DFT results

Pt4Sn in I4/m was studied in TM, where its cell volume per atom equals 16 A^3/atom.
Rh₂PdCu₉ in P4/mmm, no. 123 was studied in DFT-r2SCAN, where its orbital-resolved DOS at E_F for Rh 4d (eV⁻¹ per Rh atom) equals 1.67, its orbital-resolved DOS at E_F for Pd 4d (eV⁻¹ per Pd atom) equals 0.29 and its orbital-resolved DOS at E_F for Cu 3d (eV⁻¹ per Cu atom) equals 0.32.
Within DFT-r2SCAN, Ni₂S in Cmc2₁, no. 36 is found to have an electronic density of states at the Fermi level N(E_F) of 0.56 per eV per atom.
Rb₃Ca(AsO₄)₂ in C2/m, no. 12 was studied in DFT-r2SCAN, where its E_VBM − E_VBM(opposite spin) equals 0.02 eV and its fully spin-polarised energy range at the bottom of the conduction band equals 3.53 eV.
ruthenium dioxide (100) (P4₂/mnm)/CaAg(010) (Cmcm), fit 2 was studied in r²SCAN+rVV10, where its work of separation W_sep equals 2.64 J/m^2, its shortest interatomic distance across the interface equals 2.20 Å and its contact potential difference Φ(film) − Φ(substrate) equals 3.05 eV.
GeSi₂ in P3̄m1, no. 164 (at 0.5 GPa) was studied in DFT-r2SCAN, where its calculated E_gap equals 0.7 eV.
MgHfFe4 in F-43m was studied in r²SCAN with spin–orbit coupling, where its orbital moment μ_L of Hf for spins parallel to the a axis equals -0.046 μ_B and its orbital moment μ_L of Fe for spins parallel to the a axis equals 0.050 μ_B.
Within DFT-r2SCAN, TiRu on Ge(001) is found to have an interfacial energy γ of 1.30 J/m^2.
Within DFT-r2SCAN, Ba₄CuZn₃ in Pmm2, no. 25 is found to have an average Bader volume of Ba of 35.2 Å3, an average Bader volume of Cu of 31.7 Å3 and an average Bader volume of Zn of 33.5 Å3.
Within r²SCAN+rVV10, C₁₅H₈BrNS₂ in P1̄, no. 2 is found to have a C11 of 17.8 GPa, a C12 of 7.2 GPa, a C13 of 11.7 GPa, a C22 of 17.0 GPa, a C23 of 2.8 GPa and a C33 of 38.8 GPa.
Within DFT-r2SCAN, Nb₂MoAl₇Co in Cm, no. 8 is found to have a Debye temperature (elastic) of 521.9 K.
Within r²SCAN+rVV10, AgAuSn2Se4 in Fmm2 is found to have a V_zz at the Ag nucleus of -6.03 ×10²¹ V/m², a quadrupole asymmetry parameter for silver of 0.28, a V_zz at the Sn nucleus of -5.14 ×10²¹ V/m² and a quadrupole asymmetry parameter for tin of 0.93.
Within DFT-HSE06, Zn on Se's site in ZnBeSe2 in I-42d is found to have a charge-state transition level (2+/+) referenced to the VBM of 1.58 eV, a charge-state transition level (2+/+) under the CBM of 2.03 eV, a charge-state transition level (+/0) referenced to the VBM of 1.90 eV, a donor ionization energy (+/0) of 1.71 eV, an acceptor ionization energy (0/-) of 2.53 eV and a charge-state transition level (0/-) under the CBM of 1.08 eV.
Within the RPA on the volume (on r²SCAN's orbitals), K₂BaSb₂O₇ in I4/mmm, no. 139 is found to have a V_0 (RPA) of 14.54 A^3/atom.
Na3Cr2USe6 in C2/m was studied in DFT-r2SCAN, where its DOS(E_F) (with SOC) equals 0.12 per eV per atom.
Within DFT-r2SCAN, MgMnZrS₄ in Imma, no. 74 is found to have a splitting between the top valence band and the next same-spin band of 0.00 eV.
Within DFT-r2SCAN, AgPtRhO₄ in Imma, no. 74 (temperature: 300 K) is found to have a frequency ω at which the normalized cumulative κ_L of 100 nm grains reaches 50% of 141 cm^-1 and a frequency ω at which the normalized cumulative κ_L of 100 nm grains reaches 90% of 303 cm^-1.
Within r²SCAN+rVV10, C₈H₁₈N₈O₄S₂ in P2₁/c, no. 14 is found to have a density of states effective mass for electrons of 7.7 m_0, an effective conduction band density of states (300 K) of 5.4e+20 per cm³, a spacing of the two lowest CBs of 0.00 eV, a hole effective mass of 5.3 m_0, an effective hole mass for density of states calculations of 6.7 m_0 and a N_V (300 K) of 4.4e+20 per cm³.
Ag₂MgSnS₄ in I4̄, no. 82 was studied in r²SCAN+rVV10, where its net magnetic moment μ equals 0.0 μB per atom.
Zr2PdPtSn2 in P-4m2 was studied in DFT-HSE06, where its calculated direct gap E_g^dir equals 0.93 eV.
Within DFT-r2SCAN, Rh₅ZnB₂ in Immm, no. 71 is found to have an interband part of Im ε(ω) at a photon energy of 0.5 eV of 72, an interband part of Im ε(ω) at a photon energy of 0.75 eV of 59, an interband part of Im ε(ω) at a photon energy of 1 eV of 37, an interband part of Im ε(ω) at a photon energy of 1.25 eV of 31, an interband part of Im ε(ω) at a photon energy of 1.5 eV of 26 and an interband part of Im ε(ω) at a photon energy of 2 eV of 24.
Within r²SCAN+U shifted to the HSE06 gap, RbU₂O₅F in P4/mmm, no. 123 is found to have a long-wavelength limit of the optical refractive index n_∞ of 1.93, a clamped-ion dielectric permittivity ε(∞) of 3.72, a n(589 nm) of 1.98, an optical birefringence (λ → ∞) of 0.178, a Δn(589 nm) of 0.194 and an Abbe's number of 27.
Within DFT-r2SCAN, MgNi₄Ga₃ in Im3̄m, no. 229 is found to have a B_0 of 157 GPa.
The (100) face of Sr₂Cu₂CoO₂S₂ in I4/mmm, no. 139 (5.7 Å thick layer) was studied in DFT-HSE06 (remark: doubtful), where its surface ionisation energy equals 3.9 eV.